## Pb3O4 (space group P42/mbc), interstitial H
the study of a defect in DD-RSH-CAM (with r2SCAN's lattice and size correction) results
defect's acceptor level by DD-RSH-CAM, above the valence-band top: 2.15 eV
defect's deepest level by DD-RSH-CAM, from the nearer band edge: 0.74 eV
interstitial hydrogen's donor level below the conduction-band bottom, by DD-RSH-CAM: 0.74 eV
formation energy of interstitial H⁺ at the valence-band top, from H2 gas, by DD-RSH-CAM: -1.84 eV